{"compound": "SrBaO4", "space_group": "C2/m", "method": "PET-MAD-S 1.6 (machine-learned potential)", "remark": "without LO-TO splitting", "ω_max(Γ) [cm⁻¹]": 891}
{"compound": "LiSr2OsN4", "space_group": "P21/m, No. 11", "method": "r2SCAN shifted to the HSE06 gap", "zero-frequency electronic refractive index": 3.80, "high-frequency dielectric constant": 14.5, "refractive index n (λ = 589 nm)": 1.91, "long-wavelength birefringence": 0.656, "refractive-index anisotropy at 589 nm": 0.532, "optical absorption edge at 1 μm⁻¹ (direct transitions only) [eV]": 0.86}
{"compound": "InGaAsP", "space_group": "R3m, No. 160", "method": "AFQMC on cohesion (with the RPA's size correction)", "AFQMC atomization energy per atom [eV per atom]": 3.401, "relative correlation contribution to the cohesive energy [%]": 48}
{"compound": "Nb2NiB3", "space_group": "Fmmm, No. 69", "method": "DFT-r2SCAN", "free-carrier plasma energy without interband screening [eV]": 3.11, "unscreened plasma energy (minimum over polarisation directions) [eV]": 2.88, "lowest plasmon excitation energy [eV]": 20.77, "solar absorptance αs (opaque) [%]": 46, "luminous transmittance T_lum for a 10 nm thin film [%]": 22, "spectral width of the hyperbolic regime [eV]": 0.00}
{"compound": "Ba4PHS2", "space_group": "Imma, No. 74", "method": "r2SCAN+rVV10", "atomic volume [Å³/atom]": 32.4}
{"compound": "Na2VAs2", "space_group": "Ibam, No. 72", "method": "DFT-r2SCAN", "DOS effective mass md* of the conduction band [m₀]": 1.4, "NC (300 K) [cm^-3]": 4.4e+19, "energy separation to the next conduction band of the same spin [eV]": 0.62, "hole effective mass mh* [m₀]": 0.42, "effective hole mass for density of states calculations [m₀]": 3.5, "300 K effective density of valence-band states NV [cm^-3]": 1.7e+20}
{"compound": "C11H21O2P", "space_group": "P-1", "method": "r2SCAN+rVV10", "bandgap pressure coefficient αP [meV/GPa]": -41.2, "calculated volumetric deformation potential of the energy gap [eV]": 0.41, "calculated volume deformation potential of the minimum direct band gap [eV]": 0.34, "hydrostatic bulk modulus [GPa]": 10.0}
{"compound": "Fe3CoMn2", "space_group": "C2/m, No. 12", "system": "ε_biax = -1.6% in the (001) plane", "method": "HSEsol", "magnetization M [μB per atom]": 2.85}
{"compound": "Rb2SrThS4", "space_group": "P2/m, No. 10", "system": "H_{i}", "method": "r2SCAN+rVV10 with HSE06 band edges", "(+1/-1) transition level above the valence band [eV]": 2.10, "(+1/-1) transition level below the conduction band [eV]": 1.10}
{"compound": "C4H12N2O10Se2V2", "space_group": "P21/c", "method": "r2SCAN+rVV10", "magnitude of the V quadrupole coupling constant [MHz]": 8.51, "highest V NQR frequency [MHz]": 1.77, "Vzz at the Se nucleus [×10²¹ V/m²]": -36.7, "quadrupole asymmetry parameter for selenium": 0.26}
{"compound": "Ba2CaPt2", "space_group": "P4/mbm, No. 127", "method": "DFT-r2SCAN", "intraband plasma frequency [eV]": 1.63, "√⟨v_F²⟩ [×10⁵ m/s]": 3.75, "ρ0λ product [×10⁻¹⁶ Ω m²]": 76.5, "minimum unscreened plasma frequency [eV]": 1.27, "maximum Drude plasma frequency [eV]": 1.78, "ρ × λ (best axis) [×10⁻¹⁶ Ω m²]": 64.9}
{"compound": "KLi2Sb", "space_group": "R-3m", "method": "PET-OMAD-S+D3(BJ) (machine-learned potential)", "lowest optical-branch frequency at the BZ center (negative for an imaginary mode) [cm⁻¹]": 94.23}